Calculated properties

Formula & Symmetry & Functional & Remark & Total magnetic moment [μB per formula unit] \\
\hline
FrRuCl$_{2}$F$_{4}$ & P$\bar{1}$ & PBEsol & not the ground state & 3.00 \\
LiCo$_{2}$O$_{4}$ & Imma & PBE & - & 0.00 \\
LiPdSn2 & Fm-3m & r2SCAN & - & 0.00 \\
ScTi$_{3}$O$_{6}$ & C2 & r²SCAN+U & - & 0.00 \\